1. Hf4ZrS6Se4 (P3m1): rev-vdW-DF2 conventional cell volume 347.5 Å³, number of formula units Z 1, volume per atom 23.17 Å³